With DFT-r2SCAN, we obtain for cubic ThPtGe [#216] a net magnetic moment per f.u. of 0.00 μ_B.
Calculations on tetragonal Na2MgBr4 [#139] with r2SCAN+rVV10 yield a net magnetic moment of 0.00 μB per formula unit.